Simulation summary

## InAl₂As₃ (space group Imm2, #44), uniaxially strained by +2% along [001], zero transverse strain
DFT (r2SCAN) results
hole effective mass mh* harmonically averaged over directions: 0.214 m_0
E(ε) − E(0): 3.105 meV atom⁻¹
uniaxial stress σ (positive in tension): 2.066 GPa

## LaAuIn₆ (space group P4/mmm, #123)
DFT (r2SCAN) results
intensity reflection coefficient at 450 nm: 67 %
intensity reflection coefficient at 550 nm: 65 %
intensity reflection coefficient at 633 nm: 64 %
intensity reflection coefficient at 650 nm: 64 %

## PrRhIn (space group P6̄2m, #189)
DFT (r2SCAN) results
ρλ product along the least favorable axis: 24.1 ×10⁻¹⁶ Ω m²

## cubic cesium lead chloride (space group Pm3̄m, #221)
RPBE results
polycrystalline shear modulus G: 8.67 GPa
Young's modulus (isotropic average): 22.5 GPa
polycrystalline Poisson's ratio ν: 0.295
second-order elastic constant C11: 39.1 GPa
second-order elastic constant C12: 7.9 GPa
second-order elastic constant C13: 7.9 GPa
expt.: shear modulus = 5.67 GPa (cubic perovskite, 323 K, Hill average of single-crystal constants, pulse ultrasonic elastic constants), Poisson's ratio = 0.373 (cubic perovskite, single crystal, 323 K, isotropic Hill average from single-crystal elastic constants, ultrasonic pulse)

## monoclinic zirconia (space group P2₁/c, #14), Sn substitutional on Zr, at the defect's most favorable μ limit
r2SCAN with HSE06 band edges results
remark: further charges may be stable
formation energy ΔEf with the Fermi level at the center of the bandgap: 0.65 eV

## Sc₂BiSb (space group P3m1, #156), 2/2 superlattice
LAK results
D(E) averaged from about 0.4 eV below to about 0.4 eV above EF: 0.218 states/eV per atom

## AgNi2GaF8 (space group Cmmm)
r2SCAN+U results
CBM effective mass: 0.50 m_0

## tetragonal Sr₂ZnN₂(001) with a marcasite-type nickel diantimonide (010) overlayer
r2SCAN+rVV10 with HSE06 band edges results
remark: this method failed a lab check: a barrier's change between two metals on one substrate
Schottky barrier Φn: 0.76 eV
Schottky barrier Φp: 0.86 eV

## SrMgCo₂F₈ (space group P2/m, #10)
r2SCAN+U results
average Sr Bader charge: 1.72 e
average Mg Bader charge: 1.80 e
average Co Bader charge: 1.55 e
average F Bader charge: -0.83 e

## LiCoP2O7 (space group C2)
r2SCAN+U results
ΔEf: -2.21 eV atom⁻¹

## In6Al7 (space group R-3m), Pb substituting for In (16-fold site), 1 in 24
PET-MAD-S 1.6 (machine-learned potential) results
substitution energy E_sub: 0.10 eV

## CoRuF5 (space group C2/c)
hybrid DFT (HSE06) results
calculated minimum direct band gap: 2.65 eV